We ran HSE06 on In<sub>4</sub>AlAs<sub>5</sub> in Imm2 and found that its unit-cell volume is 545.0 Å³ and its number of formula units Z is 2. We ran optB88-vdW on YAgSe<sub>2</sub> in Pmm2 and found that its cell volume (Z = 1) is 94.75 Å³. When GaIr<sub>2</sub>O<sub>6</sub> in P321 is calculated with r2SCAN, the cell volume is 275.4 Å³, the number of atoms in the cell is 27 and the volume per atom is 10.20 Å³. When C54 TiSi<sub>2</sub> is calculated with r2SCAN+D4, the cell volume (Z = 8) is 331.7 Å³ and the volume per atom is 13.82 Å³. When SiS<sub>2</sub> in I4/mcm is calculated with MACE-MPA-0+D3(BJ) (machine-learned potential), the cell volume is 300.8 Å³ and the number of formula units Z is 4. When AlVO<sub>4</sub> in Cmcm is calculated with SevenNet-l3i5 (machine-learned potential), the conventional cell volume is 271.4 Å³ and the number of formula units Z is 4. We ran AM05 on rock-salt LiBr in Fm-3m and found that its cell volume V (8 atoms) is 163.9 Å³. We ran PBEsol on LaZrZn<sub>6</sub> in P-6m2 and found that its unit cell volume (8 atoms) is 142.2 Å³. When Zr<sub>2</sub>GaB in R-3m is calculated with SevenNet-l3i5 (machine-learned potential), the volume of the conventional unit cell (hexagonal axes) is 215.1 Å³, the number of atoms in the cell is 12 and the volume per atom is 17.92 Å³. When Co<sub>6</sub>NiPd in Pmm2 is calculated with PBEsol, the unit cell volume is 87.91 Å³ and the number of atoms in the cell is 8. We ran MACE-MPA-0 (machine-learned potential) on ZnSiO3 in Cm and found that its unit cell volume is 209.2 Å³ and its number of atoms in the cell is 20. We ran MACE-MPA-0 (machine-learned potential) on Cr3CoAs4 in P2/m and found that its unit cell volume is 125.7 Å³ and its number of formula units Z is 1. We ran PBE+D3(BJ) on B<sub>6</sub>N<sub>5</sub>Sb in Amm2 and found that its unit cell volume is 250.2 Å³ and its number of formula units Z is 2. We ran PET-OMat-S (machine-learned potential) on HfTi<sub>3</sub>O<sub>8</sub> in C2/m and found that its unit cell volume (24 atoms) is 268.4 Å³. We ran r2SCAN on CuPt-type GaInAs<sub>2</sub> and found that its unit-cell volume (hexagonal axes) is 307.3 Å³, its number of formula units Z is 3 and its volume per atom is 25.61 Å³. We ran r2SCAN on SrCaPb in Pnma and found that its unit cell volume is 428.6 Å³ and its number of formula units Z is 4. When Ag<sub>11</sub>Mg<sub>11</sub>Fe<sub>3</sub>AlO<sub>3</sub>F<sub>39</sub> in R3 is calculated with r2SCAN, the cell volume V (hexagonal axes) is 2458 Å³ and the number of formula units Z is 3. When MoB<sub>2</sub> in P6<sub>3</sub>/mmc is calculated with PET-OMat-S (machine-learned potential), the cell volume (6 atoms) is 57.01 Å³. We ran PBEsol on Mg<sub>2</sub>NiH<sub>4</sub> in Cmmm and found that its volume of the conventional unit cell (28 atoms) is 252.6 Å³. We ran optPBE-vdW on Mo<sub>3</sub>ZrS<sub>7</sub>Te in Pm and found that its unit cell volume is 248.6 Å³ and its number of atoms in the cell is 12. We ran PBE on Cs<sub>4</sub>EuSi<sub>2</sub>Te<sub>6</sub> in C2 and found that its cell volume is 1144 Å³, its number of formula units Z is 2 and its volume per atom is 43.99 Å³. We ran r2SCAN+rVV10 on FrFe<sub>2</sub>S<sub>3</sub> in Cmcm and found that its unit-cell volume (Z = 4) is 616.8 Å³. When TiNb<sub>2</sub>Co<sub>4</sub>Al<sub>5</sub> in Pm is calculated with SevenNet-0 (machine-learned potential), the unit cell volume (12 atoms) is 167.5 Å³. When NiCu4Al5 in C2/m is calculated with r2SCAN, the unit cell volume (20 atoms) is 267.8 Å³ and the volume per atom is 13.39 Å³. When LiSi<sub>3</sub>P<sub>3</sub> in Pbam is calculated with r2SCAN, the unit cell volume (Z = 4) is 614.6 Å³. When Sr<sub>2</sub>YNbO<sub>6</sub> in P2<sub>1</sub>/c is calculated with LDA, the unit cell volume is 269.4 Å³, the number of atoms in the cell is 20 and the volume per atom is 13.47 Å³. We ran r2SCAN+rVV10 on VSb<sub>3</sub>S<sub>6</sub> in P2<sub>1</sub>/m and found that its volume of the unit cell (Z = 4) is 959.6 Å³. We ran SevenNet-0 (machine-learned potential) on In<sub>2</sub>Al<sub>2</sub>P<sub>3</sub>As in R3m and found that its unit-cell volume (hexagonal axes) is 579.7 Å³, its number of atoms in the cell is 24 and its volume per atom is 24.15 Å³. When Mg<sub>2</sub>Zn<sub>2</sub>Ga<sub>7</sub> in C2/m is calculated with r2SCAN, the cell volume V is 405.9 Å³ and the number of formula units Z is 2. We ran MACE-MPA-0+D3(BJ) (machine-learned potential) on Pb<sub>2</sub>ZrTiO<sub>6</sub> in P4/mmm and found that its unit cell volume is 135.3 Å³ and its number of atoms in the cell is 10. When Co<sub>4</sub>(SeO<sub>3</sub>)<sub>3</sub>Cl<sub>2</sub> in Pnma is calculated with r2SCAN+U, the unit cell volume is 1126 Å³, the number of atoms in the cell is 72 and the volume per atom is 15.64 Å³. When PtAg in P6<sub>3</sub>/mmc is calculated with HISS, the cell volume is 64.03 Å³, the number of atoms in the cell is 4 and the volume per atom is 16.01 Å³.